* Sc3C2 (space group P-3m1, no. 164): r²SCAN+D3(BJ) mean density of states in a window of roughly ±0.4 eV centred on E_F 0.372 states/eV per atom
* PtCu3 (space group Pm-3m), Fe substituting for Cu, 1 in 24: HSE06 mean density of states in a window of roughly ±0.4 eV centred on E_F 0.229 states/eV per atom, DOS spin polarization near E_F -12.53 %, total spin magnetic moment of the cell 4.437 μB, largest on-site spin moment 3.793 μB
* Zr3PtSe8 (space group P-3m1, no. 164), under an applied pressure of 1.5 GPa: OFR2 mean density of states in a window of roughly ±0.4 eV centred on E_F 0.162 states/eV per atom
* TiRuSi (space group Pnma), +2% uniaxial strain along [010], other dimensions held: r2SCAN (remark: doubtful: the average over energy may be far from the value at the Fermi level itself, and can even change the other way) mean density of states in a window of roughly ±0.4 eV centred on E_F 0.431 states/eV per atom
* Pb3CdSn2Te6 (space group Amm2, no. 38): vdW-DF3-opt1 mean density of states in a window of roughly ±0.4 eV centred on E_F 0.159 states/eV per atom
* AlB2-type titanium diboride (space group P6/mmm, no. 191): PBEsol mean density of states in a window of roughly ±0.4 eV centred on E_F 0.138 states/eV per atom, Drude plasma energy ħω_p averaged over directions 3.587 eV, ω_p (basal plane) 3.693 eV, direction-averaged ρλ 22.95 10⁻¹⁶ Ω m², product of resistivity and electron mean free path in the ab plane 21.08 10⁻¹⁶ Ω m², ρ_0λ along c 27.88 10⁻¹⁶ Ω m²
* Mg3WPt12 (space group P4/mmm): LDA mean density of states in a window of roughly ±0.4 eV centred on E_F 0.701 states/eV per atom
* RhIn2 (space group I4/mcm, no. 140): BEEF-vdW mean density of states in a window of roughly ±0.4 eV centred on E_F 0.538 states/eV per atom
* NiCuSn4 (space group P4/mmm, no. 123): PBEsol mean density of states in a window of roughly ±0.4 eV centred on E_F 0.413 states/eV per atom
* Zr5ZnSn3 (space group P63/mcm, no. 193): HSE06 mean density of states in a window of roughly ±0.4 eV centred on E_F 0.581 states/eV per atom
* Sr2Pd4ZnSi3 (space group P-4m2), Ga substituting for Si (5-fold site), 6.67% Ga: r2SCAN mean density of states in a window of roughly ±0.4 eV centred on E_F 0.474 states/eV per atom
* Zr3TiSeTe7 (space group P3m1), neutral Se-on-Te antisite (site 7 of 7), 36-atom cell: rev-vdW-DF2 mean density of states in a window of roughly ±0.4 eV centred on E_F 0.459 states/eV per atom